{"compound": "Nb3Co", "space_group": "Pm-3n", "system": "neutral Co vacancy, 32-atom cell, Nb-rich", "method": "MS-B86bl", "remark": "doubtful: it includes the strain energy of another functional's geometry", "E_form [eV]": 3.37}
{"compound": "C7H13NO2S2", "space_group": "P21", "method": "r²SCAN+rVV10 shifted to the HSE06 gap", "photon energy at which the direct absorption coefficient reaches 1 μm⁻¹ [eV]": 5.66, "theoretical offset of the absorption onset above the band gap [eV]": 0.30, "photon energy at which the direct absorption coefficient reaches 10 μm⁻¹ [eV]": 6.83, "direct absorption coefficient at 589 nm [per μm]": 0.00, "theoretical maximum power conversion efficiency of a 0.5 μm thick solar cell from direct absorption [%]": 0.0}
{"compound": "orthorhombic CaAg (010) on top of orthorhombic Cu3Sn (100)", "method": "r²SCAN+rVV10", "ideal work of separation (W_sep) [J/m^2]": 1.66, "shortest nearest-neighbour distance across the interface [Å]": 2.70, "contact potential difference [eV]": -2.11}
{"compound": "hexagonal BN", "system": "Mg(B)-Be(B) complex", "method": "HSE", "remark": "Be_B–Mg_B(-1) has rearranged away from the named sites; Be_B–Mg_B(-2) has rearranged away from the named sites", "(-1/-2) defect level above the top of the valence band [eV]": 2.56, "(-1/-2) defect level below the bottom of the conduction band [eV]": 2.99}
{"compound": "GaAlAs2", "space_group": "Cm, no. 8", "method": "GW (G₀W₀@PBEsol)", "theoretical bandgap [eV]": 1.70}
{"compound": "Au2Hg3(221) surface", "space_group": "P4_132, no. 213", "method": "r²SCAN", "remark": "perhaps lowered by a distortion", "γ_surf [J/m^2]": 0.20}
{"compound": "ZnIn2Te2Se2", "space_group": "P1, no. 1", "method": "GW (G₀W₀@r²SCAN)", "theoretical bandgap [eV]": 1.88}
{"compound": "t-HfO2", "system": "at 300 K", "method": "r²SCAN", "phonon frequency at which cumulative κ_lat reaches 50% of the total [cm^-1]": 158, "phonon frequency at which cumulative κ_lat reaches 90% of the total [cm^-1]": 485}